Simulation summary

| crystal | symmetry | method | result |
|---|---|---|---|
| tetragonal CdCu2GeSe4 | - | PET-MAD-S 1.6+D3(BJ) (machine-learned potential) | cell volume V 363.4 Å³; number of atoms in the cell 16; volume per atom 22.71 Å³ |
| MnYGdSe4 | P2_1, no. 4 | PBE+U | cell volume V 348.5 Å³; number of atoms in the cell 14 |
| OsRbO4 | I4_1/a, no. 88 | r2SCAN meta-GGA | volume of the unit cell (24 atoms) 453.6 Å³ |
| Mo2W | P-3m1, no. 164 | EAM (force field) | volume of the unit cell 47.40 Å³; number of atoms in the cell 3; volume per atom 15.80 Å³ |
| RbCs5Br6 | P2/m, no. 10 | PET-OMAD-S+D3(BJ) (machine-learned potential) | unit cell volume 418.5 Å³; number of atoms in the cell 12; volume per atom 34.88 Å³ |
| Al2RuGa3 | R-3m | PET-OMat-S (machine-learned potential) | unit-cell volume (hexagonal axes, 18 atoms) 291.4 Å³ |
| CrMnCs2O4 | I-4, no. 82 | DFT (PBE) | volume of the unit cell (16 atoms) 304.6 Å³ |
| K2NiF4-type TiSr2O4 | - | rigid-ion Morse (force field) | cell volume V (Z = 2) 193.8 Å³ |
| RuAl2 | I4/mmm | r2SCAN meta-GGA | cell volume (Z = 2) 82.71 Å³ |
| AuZnTa6 | P4/mmm, no. 123 | r2SCAN meta-GGA | unit cell volume (16 atoms) 278.6 Å³ |
| SnZr2HfO8 | P-1, no. 2 | DFT (PBEsol) | unit cell volume (Z = 1) 150.1 Å³ |
| TiNb4TaC3 | Cm, no. 8 | SevenNet-0 (machine-learned potential) | cell volume (18 atoms) 253.9 Å³ |
| ScS | P6_3/mmc, no. 194 | r2SCAN+rVV10 | volume of the conventional unit cell (4 atoms) 71.44 Å³ |
| Na3LiS4 | P-6m2 | DFT (PBEsol) | cell volume V 163.8 Å³; number of atoms in the cell 8 |
| ZnPb3STe2Se | Pm, no. 6 | DFT-LDA | unit cell volume (Z = 1) 229.7 Å³ |
| rock-salt BiLu | Fm-3m, no. 225 | r2SCAN meta-GGA | volume of the unit cell (8 atoms) 238.6 Å³; volume per atom 29.82 Å³ |
| CuAgLa | C2/m, no. 12 | PET-OMAD-S (machine-learned potential) | volume of the unit cell 250.9 Å³; number of formula units Z 4 |
| fluorite-type CoSi2 | Fm-3m | RPBE | unit cell volume (12 atoms) 156.6 Å³ |
| YCu6Si2 | P4/mmm | r2SCAN meta-GGA | volume of the unit cell (Z = 1) 124.2 Å³ |
| TaMo5 | P-3m1 | EAM (force field) | conventional cell volume (Z = 1) 95.61 Å³ |
| SrNa2SiS4 | P-42_1m, no. 113 | r2SCAN meta-GGA | cell volume V 441.4 Å³; number of formula units Z 2 |
| wurtzite AlAs | - | PBE+D4 | unit cell volume 91.07 Å³; number of atoms in the cell 4; volume per atom 22.77 Å³ |
| In3PAsSb | Imm2, no. 44 | r2SCAN meta-GGA | conventional cell volume (Z = 2) 355.7 Å³ |
| CaGeIrO6 | P312, no. 149 | r2SCAN meta-GGA | unit cell volume 111.0 Å³; number of formula units Z 1 |
| C2H6Cl5SeTa | Cmc21 | r2SCAN+D3(BJ) | cell volume (60 atoms) 1032 Å³ |
| Co4AlGa3 | Im-3m | PET-OMat-S (machine-learned potential) | unit cell volume 189.9 Å³; number of atoms in the cell 16; volume per atom 11.87 Å³ |
| NiPd2PtSi4 | Pm, no. 6 | DFT (PBE) | unit cell volume (8 atoms) 116.2 Å³ |
| Re2NbHf | C2/m, no. 12 | DFT (PBEsol) | conventional cell volume 130.4 Å³; number of formula units Z 2 |
| VHfBr6 | P-31m, no. 162 | optPBE-vdW | conventional cell volume (Z = 1) 249.8 Å³ |
| Au2RbPS4 | I222, no. 23 | r2SCAN meta-GGA | unit cell volume (Z = 2) 423.2 Å³ |
| NpPb2NaTe4 | P2/m, no. 10 | r2SCAN+rVV10 | volume of the conventional unit cell (Z = 1) 267.2 Å³ |
| CuMoF5 | C2/c | r2SCAN+U | unit cell volume 385.3 Å³; number of formula units Z 4 |